DFT results

When tetragonal ZnLi$_{6}$Mg (P4/mmm) is calculated with DFT (PBEsol), the unit-cell volume is 142.2 Å³, the number of formula units Z is 1 and the volume per atom is 17.78 Å³.